Simulation summary

Pd5PtSb2 (space group Pbam) was studied in r2SCAN, where its imaginary part of the interband dielectric function at 0.5 eV equals 39, its imaginary part of the interband dielectric function at 0.75 eV equals 19, its imaginary part of the interband dielectric function at 1 eV equals 15, its imaginary part of the interband dielectric function at 1.25 eV equals 13, its imaginary part of the interband dielectric function at 1.5 eV equals 22 and its imaginary part of the interband dielectric function at 2 eV equals 39.
Hf2ZrPd2 (space group P4/mbm) was studied in r2SCAN, where its imaginary part of the interband dielectric function at 3 eV equals 7.8 and its imaginary part of the interband dielectric function at 5 eV equals 9.9.
NbFe2 (space group Fd-3m) was studied in r2SCAN, where its imaginary part of the interband dielectric function at 3 eV equals 18 and its imaginary part of the interband dielectric function at 5 eV equals 11.
Within r2SCAN, Ba2Ir3 (space group Cmce) is found to have an imaginary part of the interband dielectric function at 3 eV of 13 and an imaginary part of the interband dielectric function at 5 eV of 7.0.
Ni2ZrSb (space group P6_3/mmc) was studied in r2SCAN, where its imaginary part of the interband dielectric function at 3 eV equals 17 and its imaginary part of the interband dielectric function at 5 eV equals 12.
Within r2SCAN, CaAu4In (space group Cmcm) is found to have an imaginary part of the interband dielectric function at 0.5 eV of 103, an imaginary part of the interband dielectric function at 0.75 eV of 50, an imaginary part of the interband dielectric function at 1 eV of 34, an imaginary part of the interband dielectric function at 1.25 eV of 31, an imaginary part of the interband dielectric function at 1.5 eV of 26 and an imaginary part of the interband dielectric function at 2 eV of 14.
ZnGaAl (space group C2/m) was studied in r2SCAN, where its imaginary part of the interband dielectric function at 0.5 eV equals 117, its imaginary part of the interband dielectric function at 0.75 eV equals 78, its imaginary part of the interband dielectric function at 1 eV equals 47, its imaginary part of the interband dielectric function at 1.25 eV equals 37, its imaginary part of the interband dielectric function at 1.5 eV equals 55 and its imaginary part of the interband dielectric function at 2 eV equals 35.
CoNiGa2 (space group P4/mmm) was studied in r2SCAN, where its imaginary part of the interband dielectric function at 0.5 eV equals 8.8, its imaginary part of the interband dielectric function at 0.75 eV equals 7.6, its imaginary part of the interband dielectric function at 1 eV equals 8.4, its imaginary part of the interband dielectric function at 1.25 eV equals 8.6, its imaginary part of the interband dielectric function at 1.5 eV equals 11 and its imaginary part of the interband dielectric function at 2 eV equals 13.